Calculated properties

Within r²SCAN, hexagonal RbOsO3 (P63/mmc, #194) is found to have an electrons per atom (filled shells, Rb 4p) of 6.0, a band centre from the valence band top (filled shells, Rb 4p) of -9.99 eV, an electrons per atom (filled shells, Os 5d) of 5.4, a band centre from the valence band top (filled shells, Os 5d) of -4.30 eV, an electrons per atom (filled shells, O 2p) of 4.9 and a band centre from the valence band top (filled shells, O 2p) of -3.76 eV.
Within r2SCAN+rVV10, C10H9N (P21/c) is found to have an electrons per atom (filled shells, C 2p) of 2.8, a band centre from the valence band top (filled shells, C 2p) of -4.62 eV, an electrons per atom (filled shells, H 1s) of 0.7, a band centre from the valence band top (filled shells, H 1s) of -5.32 eV, an electrons per atom (filled shells, N 2p) of 3.6 and a band centre from the valence band top (filled shells, N 2p) of -3.26 eV.
CdZnSn2As4 (I-4) was studied in r2SCAN+rVV10, where its electrons per atom (filled shells, Sn 5p) equals 2.2, its electrons per atom (filled shells, As 4s) equals 1.7, its band centre from the valence band top (filled shells, As 4s) equals -10.84 eV, its electrons per atom (filled shells, As 4p) equals 4.0 and its band centre from the valence band top (filled shells, As 4p) equals -2.70 eV.
quadruple perovskite CeCu3Fe4O12 (Im-3, #204) was studied in r2SCAN+U, where its electrons per atom (filled shells, Fe 3d) equals 5.7, its band centre from the Fermi level (filled shells, Fe 3d) equals -6.28 eV, its electrons per atom (filled shells, O 2p) equals 5.0 and its band centre from the Fermi level (filled shells, O 2p) equals -3.85 eV.
Within r2SCAN+U, monoclinic AgFe2F8 (C2/m, #12) is found to have an electrons per atom (filled shells, Ag 4d) of 9.3, a band centre from the valence band top (filled shells, Ag 4d) of -1.97 eV, an electrons per atom (filled shells, Fe 3d) of 5.5, a band centre from the valence band top (filled shells, Fe 3d) of -5.76 eV, an electrons per atom (filled shells, F 2p) of 5.7 and a band centre from the valence band top (filled shells, F 2p) of -2.91 eV.
Within r²SCAN, hexagonal Mn6ZnGe6 (P6/mmm, #191) is found to have an electrons per atom (filled shells, Ge 4p) of 3.0 and a band centre from the Fermi level (filled shells, Ge 4p) of -3.76 eV.
Within r2SCAN+rVV10, triclinic C2H4CdN8O2 (P-1, #2) is found to have an electrons per atom (filled shells, N 2p) of 3.3, a band centre from the valence band top (filled shells, N 2p) of -4.06 eV, an electrons per atom (filled shells, H 1s) of 0.4 and a band centre from the valence band top (filled shells, H 1s) of -7.14 eV.
rhombohedral Sc4PdCu2In (R-3m, #166) was studied in r²SCAN, where its electrons per atom (filled shells, Sc 3d) equals 1.9, its band centre from the Fermi level (filled shells, Sc 3d) equals -1.96 eV, its electrons per atom (filled shells, Pd 4d) equals 9.3, its band centre from the Fermi level (filled shells, Pd 4d) equals -3.85 eV, its electrons per atom (filled shells, Cu 3d) equals 9.7 and its band centre from the Fermi level (filled shells, Cu 3d) equals -3.16 eV.
tetragonal Hf5Mn4Al (P4/mmm, #123) was studied in r²SCAN, where its electrons per atom (filled shells, Hf 5d) equals 3.2, its band centre from the Fermi level (filled shells, Hf 5d) equals -2.16 eV, its electrons per atom (filled shells, Mn 3d) equals 5.9, its band centre from the Fermi level (filled shells, Mn 3d) equals -1.82 eV, its electrons per atom (filled shells, Al 3p) equals 2.4 and its band centre from the Fermi level (filled shells, Al 3p) equals -2.91 eV.
Within r²SCAN, hexagonal Sr4Ag9In13 (P-6m2, #187) is found to have an electrons per atom (filled shells, Ag 4d) of 9.8, a band centre from the Fermi level (filled shells, Ag 4d) of -5.24 eV, an electrons per atom (filled shells, In 5s) of 1.3, a band centre from the Fermi level (filled shells, In 5s) of -5.40 eV, an electrons per atom (filled shells, In 5p) of 2.4 and a band centre from the Fermi level (filled shells, In 5p) of -2.73 eV.
Within r2SCAN+rVV10, monoclinic C12H16CuN4O4 (P21/c, #14) is found to have an electrons per atom (filled shells, C 2p) of 2.7, a band centre from the valence band top (filled shells, C 2p) of -6.14 eV, an electrons per atom (filled shells, O 2p) of 4.7 and a band centre from the valence band top (filled shells, O 2p) of -4.43 eV.
tetragonal BaAg2Te2 (I4/mmm, #139) was studied in r2SCAN+rVV10, where its electrons per atom (filled shells, Ag 4d) equals 9.9, its band centre from the valence band top (filled shells, Ag 4d) equals -4.04 eV, its electrons per atom (filled shells, Ba 5p) equals 6.0, its band centre from the valence band top (filled shells, Ba 5p) equals -13.70 eV, its electrons per atom (filled shells, Te 5s) equals 1.8 and its band centre from the valence band top (filled shells, Te 5s) equals -10.93 eV.
orthorhombic Ba3Pd4Bi4 (Immm, #71) was studied in r2SCAN+rVV10, where its electrons per atom (filled shells, Bi 6p) equals 3.9 and its band centre from the Fermi level (filled shells, Bi 6p) equals -2.54 eV.
Sr4AgAu3 (Pmm2) was studied in r²SCAN, where its electrons per atom (filled shells, Ag 4d) equals 9.9, its band centre from the Fermi level (filled shells, Ag 4d) equals -5.14 eV, its electrons per atom (filled shells, Au 5d) equals 9.9 and its band centre from the Fermi level (filled shells, Au 5d) equals -4.69 eV.
triclinic C10H7O5W (P-1, #2) was studied in r2SCAN+rVV10, where its electrons per atom (filled shells, O 2p) equals 4.4 and its band centre from the valence band top (filled shells, O 2p) equals -5.27 eV.
orthorhombic LaPdAl2 (Cmcm, #63) was studied in r²SCAN, where its electrons per atom (filled shells, La 5d) equals 2.1, its band centre from the Fermi level (filled shells, La 5d) equals -1.90 eV, its electrons per atom (filled shells, La 4f) equals 0.1, its band centre from the Fermi level (filled shells, La 4f) equals -1.57 eV, its electrons per atom (filled shells, Pd 4d) equals 9.3 and its band centre from the Fermi level (filled shells, Pd 4d) equals -3.63 eV.